First-principles data

crystal & symmetry & functional & theoretical SOC-corrected band gap [eV] \\
\hline
Ba2PdTaO6 & Fm-3m & r2SCAN & 0.00 \\
Fe2RhPt2 & C2/m & r2SCAN & 0.00 \\
Ti5BBi3 & P6_3/mcm & r2SCAN & 0.00 \\
Ca2Ir3ZnAl4 & P-4m2 & r2SCAN & 0.00 \\